MACE-MPA-0 (machine-learned potential) run on RbHgAuS₂ [Cmme] finished: cell volume V (20 atoms) = 606.1 Å³
r2SCAN+rVV10 run on LiLaI₄ [I4₁/a] finished: cell volume V (24 atoms) = 884.2 Å³
r2SCAN+rVV10 run on WTe₃O₁₂ [Pmm2] finished: cell volume V = 182.4 Å³, number of formula units Z = 1
DFT (PBE) run on CoCu [C2/m] finished: cell volume V (Z = 4) = 91.68 Å³